First-principles data

When calcium monofluoride (P4/nmm, No. 129) is calculated with r2SCAN+rVV10 (remark: metallic, and in good metals electrons carry most of the heat), the bulk/shear modulus ratio is 1.88, the longitudinal acoustic velocity is 5.57 km/s, the S-wave velocity VS is 3.11 km/s, the average acoustic velocity is 3.46 km/s, the Debye temperature is 371 K and the minimum lattice contribution to the thermal conductivity is 0.85 W m-1 K-1.
We ran r²SCAN on BaYSi₄ (Pbam, No. 55) (remark: metallic, and in good metals electrons carry most of the heat) and found that its bulk/shear modulus ratio is 2.22, its longitudinal acoustic velocity is 5.01 km/s, its S-wave velocity VS is 2.66 km/s, its average acoustic velocity is 2.97 km/s, its Debye temperature is 312 K and its minimum lattice contribution to the thermal conductivity is 0.71 W m-1 K-1.
We ran r²SCAN on La₃In₂Sn (P-3m1, No. 164) (remark: metallic, and in good metals electrons carry most of the heat) and found that its bulk/shear modulus ratio is 4.61, its longitudinal acoustic velocity is 3.13 km/s, its S-wave velocity VS is 1.28 km/s, its average acoustic velocity is 1.45 km/s, its Debye temperature is 137 K and its minimum lattice contribution to the thermal conductivity is 0.32 W m-1 K-1.